LiSrBO3 (P21/c), (010) surface, ending in O over Li, from the bulk band edges | r2SCAN | valence band maximum below the vacuum level: 5.74 eV
rhombohedral Y8CN3 (R-3m, no. 166) | r2SCAN+rVV10 | single-layer total magnetization: 4.61 μB per formula unit | layer thickness between outermost atomic planes: 2.72 angstrom | single-layer strain on separation from the parent crystal: -1.2 % | bulk interlayer spacing: 5.93 angstrom | shortest interlayer contact: 3.83 angstrom
hexagonal Hf3IrAl3Ge2 (P-62m, no. 189) | r2SCAN | site-projected magnetic moment of Hf: 0.11 μB
monoclinic Ba2Ca3Pd2 (C2/m, no. 12) | r2SCAN | avg. Bader charge (Ba): 0.84 e | avg. Bader charge (Ca): 0.92 e | avg. Bader charge (Pd): -2.21 e
tetragonal Cu2As (P4/nmm, no. 129) | r2SCAN | ρ(300 K): 14.0 μΩ·cm
YFeO3(110) on rhombohedral Al2O3(01-12) | r2SCAN+rVV10 with HSE06 band edges | valence band offset E_v(film) − E_v(substrate): 0.586 eV | conduction band offset E_c(film) − E_c(substrate): -3.98 eV
Sc6Sn2B (Fm-3m) | r2SCAN | d_NN(Sc–B): 2.29 angstrom | d_NN(Sc–Sn): 3.24 angstrom
NiCu2Zn2 (I4/mmm) | r2SCAN | magnetic moment: 0.00 μB per atom
orthorhombic Ca3C3Cl2 (Cmcm, no. 63) | derived from G₀W₀@HSE06 | G0W0 correction to the HSE06 band gap: 0.90 eV
trigonal CsCaTbCl6 (P312, no. 149) | r2SCAN+rVV10 | energy offset between the first and second valence bands: 0.00 eV
MnTiO4 (P21/c), (11-1) surface, ending in O over MnTiO2 | r2SCAN+U | calculated surface electronic gap: 0.83 eV
hexagonal ZrCo3B2 (P6/mmm, no. 191) | r2SCAN | centre wavenumber of the strongest Raman band: 524 cm^-1
Tm3B5O12 (Pmna), N on O's site, site 4g at 0.25 0.34 0.25, in the growth that favours it most | r2SCAN with HSE06 band edges (remark: further charges may be stable) | defect formation energy at mid-gap: 1.44 eV
Ag2PO4 (P-1) | r2SCAN | magnetic moment: 0.00 μB per atom
stannite-type Ag2ZnSnS4, +0.5% isotropic strain within the (001) plane | PBEsol | mean atomic volume: 22.3 Å³ per atom
rhombohedral MgPd2In4 (R-3m, no. 166) | r2SCAN | interband imaginary permittivity ε″ at 3 eV: 7.2 | interband imaginary permittivity ε″ at 5 eV: 4.3
half-Heusler HfPdSn (F-43m) | HSE06+SOC | intrinsic carrier conc. (T = 300 K): 8.3e+14 cm⁻³ | intrinsic carrier conc. (T = 600 K): 5.5e+17 cm⁻³ | intrinsic carrier conc. (T = 900 K): 6.2e+18 cm⁻³
rhombohedral Rb4SnP2 (R-3m, no. 166) | PBEsol | lowest zone-center optical phonon frequency (negative if imaginary): -170.5 cm^-1
monoclinic LaYO2(O2) (Cm, no. 8) | r2SCAN | clamped-ion permittivity ε_∞ computed with the r2SCAN functional: 4.04
rhombohedral YFe3 (R-3m, no. 166) | B3LYP | magnetic moment: 1.66 μB per atom [observed: saturation moment per atom 1.25 μB]
tetragonal NpPd2Si2 (I4/mmm, no. 139) | rMS-RPBEl (remark: not the ground state) | mean atomic volume: 16.8 Å³ per atom
germanium-antimony-selenium glass (49 at.% Ge, 14 at.% Sb and 37 at.% Se) | r2SCAN+rVV10 (remark: a learned potential made the glass) | material density: 5.065 g/cc | elastic modulus: 38.799 GPa | average coordination number Z: 3.130 | mean bond length: 2.528 angstrom | energy of formation: -0.043 eV per atom
B19 WIr, +1.2% uniaxial deformation along [001] | PET-OMAD-S (machine-learned potential) | strain-induced change in total energy: 2.968 meV atom⁻¹ | stress along the uniaxial loading direction (positive for tension): 5.343 GPa
hexagonal UNiGa (P-62m, no. 189) | r2SCAN | G: 50 GPa